Computed values

ZnNi6Sb in P-6m2, hexagonal
functional: DFT (r2SCAN)
plasma energy: 2.82 eV
square root of the mean-square Fermi velocity: 2.42 ×10⁵ m/s
λ × ρ_0: 16.9 ×10⁻¹⁶ Ω m²
lowest plasma frequency ω_p: 2.41 eV
maximum plasma energy ħω_p: 3.51 eV
ρ × λ (best axis): 10.1 ×10⁻¹⁶ Ω m²

GaFe3Mn in P21/m, monoclinic
functional: DFT (r2SCAN)
plasma energy: 4.91 eV
square root of the mean-square Fermi velocity: 4.75 ×10⁵ m/s
λ × ρ_0: 12.2 ×10⁻¹⁶ Ω m²
lowest plasma frequency ω_p: 4.59 eV
maximum plasma energy ħω_p: 5.10 eV
ρ × λ (best axis): 10.3 ×10⁻¹⁶ Ω m²

K2Tl2Te2S in C2/m
functional: r²SCAN+rVV10
plasma energy: 0.90 eV
square root of the mean-square Fermi velocity: 4.21 ×10⁵ m/s
λ × ρ_0: 293 ×10⁻¹⁶ Ω m²
lowest plasma frequency ω_p: 0.26 eV
maximum plasma energy ħω_p: 1.45 eV
ρ × λ (best axis): 120 ×10⁻¹⁶ Ω m²

ordered Ba0.375Sr0.125Ca0.5 in Pmn21, orthorhombic
functional: DFT (r2SCAN)
plasma energy: 0.99 eV
square root of the mean-square Fermi velocity: 2.37 ×10⁵ m/s
λ × ρ_0: 134 ×10⁻¹⁶ Ω m²
lowest plasma frequency ω_p: 0.70 eV
maximum plasma energy ħω_p: 1.35 eV
ρ × λ (best axis): 80.2 ×10⁻¹⁶ Ω m²

Al4Au3Ca2Si in P-4m2, tetragonal
functional: DFT (r2SCAN)
plasma energy: 5.22 eV
square root of the mean-square Fermi velocity: 7.14 ×10⁵ m/s
λ × ρ_0: 13.4 ×10⁻¹⁶ Ω m²
lowest plasma frequency ω_p: 3.74 eV
maximum plasma energy ħω_p: 5.82 eV
ρ × λ (best axis): 10.9 ×10⁻¹⁶ Ω m²

Au4Cu5Rh in P4/mmm, tetragonal
functional: DFT (r2SCAN)
plasma energy: 5.61 eV
square root of the mean-square Fermi velocity: 6.04 ×10⁵ m/s
λ × ρ_0: 10.5 ×10⁻¹⁶ Ω m²
lowest plasma frequency ω_p: 3.97 eV
maximum plasma energy ħω_p: 6.28 eV
ρ × λ (best axis): 8.55 ×10⁻¹⁶ Ω m²

PtSr in Cmcm, orthorhombic
functional: DFT (r2SCAN)
plasma energy: 1.57 eV
square root of the mean-square Fermi velocity: 4.14 ×10⁵ m/s
λ × ρ_0: 96.4 ×10⁻¹⁶ Ω m²
lowest plasma frequency ω_p: 1.03 eV
maximum plasma energy ħω_p: 1.91 eV
ρ × λ (best axis): 61.7 ×10⁻¹⁶ Ω m²

HgCe3K3Se8 in C2/m, monoclinic
functional: r²SCAN+rVV10
plasma energy: 0.08 eV
square root of the mean-square Fermi velocity: 0.08 ×10⁵ m/s
λ × ρ_0: 641 ×10⁻¹⁶ Ω m²
lowest plasma frequency ω_p: 0.01 eV
maximum plasma energy ħω_p: 0.14 eV
ρ × λ (best axis): 226 ×10⁻¹⁶ Ω m²

Nb9Ta2 in C2/m, monoclinic
functional: DFT (r2SCAN)
plasma energy: 6.97 eV
square root of the mean-square Fermi velocity: 4.95 ×10⁵ m/s
λ × ρ_0: 5.48 ×10⁻¹⁶ Ω m²
lowest plasma frequency ω_p: 6.77 eV
maximum plasma energy ħω_p: 7.16 eV
ρ × λ (best axis): 5.25 ×10⁻¹⁶ Ω m²

Al2AuMg6 in P-62m, hexagonal
functional: DFT (r2SCAN)
plasma energy: 5.31 eV
square root of the mean-square Fermi velocity: 7.45 ×10⁵ m/s
λ × ρ_0: 14.1 ×10⁻¹⁶ Ω m²
lowest plasma frequency ω_p: 4.82 eV
maximum plasma energy ħω_p: 6.17 eV
ρ × λ (best axis): 11.5 ×10⁻¹⁶ Ω m²

Au2Ag2Ba in I4/mmm, tetragonal
functional: DFT (r2SCAN)
plasma energy: 4.59 eV
square root of the mean-square Fermi velocity: 7.60 ×10⁵ m/s
λ × ρ_0: 19.3 ×10⁻¹⁶ Ω m²
lowest plasma frequency ω_p: 4.40 eV
maximum plasma energy ħω_p: 4.93 eV
ρ × λ (best axis): 16.6 ×10⁻¹⁶ Ω m²

In9Ni4Pr11 in Cmmm, orthorhombic
functional: DFT (r2SCAN)
plasma energy: 2.23 eV
square root of the mean-square Fermi velocity: 2.81 ×10⁵ m/s
λ × ρ_0: 31.7 ×10⁻¹⁶ Ω m²
lowest plasma frequency ω_p: 1.47 eV
maximum plasma energy ħω_p: 3.14 eV
ρ × λ (best axis): 16.2 ×10⁻¹⁶ Ω m²

Ni5MnGe in P4/mmm, tetragonal
functional: DFT (r2SCAN)
plasma energy: 4.81 eV
square root of the mean-square Fermi velocity: 3.94 ×10⁵ m/s
λ × ρ_0: 10.5 ×10⁻¹⁶ Ω m²
lowest plasma frequency ω_p: 4.68 eV
maximum plasma energy ħω_p: 5.06 eV
ρ × λ (best axis): 9.40 ×10⁻¹⁶ Ω m²

SnPt2Sb in P-6m2, hexagonal
functional: DFT (r2SCAN)
plasma energy: 6.19 eV
square root of the mean-square Fermi velocity: 9.27 ×10⁵ m/s
λ × ρ_0: 12.2 ×10⁻¹⁶ Ω m²
lowest plasma frequency ω_p: 5.02 eV
maximum plasma energy ħω_p: 6.70 eV
ρ × λ (best axis): 10.4 ×10⁻¹⁶ Ω m²

Rh3Cr in Pm-3m, cubic
functional: DFT (r2SCAN)
plasma energy: 6.54 eV
square root of the mean-square Fermi velocity: 4.79 ×10⁵ m/s
λ × ρ_0: 6.10 ×10⁻¹⁶ Ω m²

Ag3Sr2 in Cmcm, orthorhombic
functional: DFT (r2SCAN)
plasma energy: 4.06 eV
square root of the mean-square Fermi velocity: 6.39 ×10⁵ m/s
λ × ρ_0: 20.2 ×10⁻¹⁶ Ω m²
lowest plasma frequency ω_p: 3.59 eV
maximum plasma energy ħω_p: 4.48 eV
ρ × λ (best axis): 16.5 ×10⁻¹⁶ Ω m²